gupeiite (triiron silicide) | revTPSS | total magnetic moment per formula unit 4.90 μB
Mn2GeSiAs4 in I-4, tetragonal | DFT-PBEsol (remark: not the ground state) | total spin moment 8.08 μB/formula unit
Fe3Ni5 in Pm, monoclinic | DFT-PBEsol (remark: another spin order may be lower) | net moment per formula unit 10.63 μB
YCu3Ge2 in P-3m1, trigonal | DFT-r2SCAN | total magnetic moment 0.00 μB per formula unit
BaCoS2 in P4/nmm | DFT-PBE | total spin moment 0.16 μB per formula unit
Pt3In2 in P63/mmc, hexagonal | DFT-r2SCAN | net moment per formula unit 0.00 μB
V9W4 in R-3m, rhombohedral | DFT-HSE06 (remark: other calculations of this phase find no net moment) | total spin moment 1.45 μB per formula unit
FeSnSe2 in P4/nmm, tetragonal | DFT-PBE | total magnetic moment 0.00 μB per formula unit
La4Al4Ge6Si12O13 in Immm, orthorhombic | DFT-r2SCAN | net magnetic moment 0.00 μB per formula unit
AcCuF6 in R-3m | DFT-PBEsol (remark: not the ground state) | magnetic moment 2.0 μB per formula unit
Ca2Ga2O5 in Pnma, orthorhombic | DFT-HSE06 | total spin moment 0.00 μB per formula unit
NbMo2Te6 in C2/m, monoclinic | r2SCAN+rVV10 | total magnetization per formula unit 0.00 Bohr magnetons
La2RuCu3Sn4 in P-4m2, tetragonal | DFT-r2SCAN | net magnetic moment 0.00 μB/formula unit
MnCoSiO4 in Pnma, orthorhombic | DFT-r2SCAN | total spin moment per formula unit 0.00 μB
RuCo2Cu in I-4m2, tetragonal | DFT-HSE06 (remark: another spin order may be lower) | net magnetic moment 5.90 μB per formula unit
Ba2Cu3O4Br2 in I4/mmm, tetragonal | DFT-PBE | total spin moment per formula unit 0.75 μB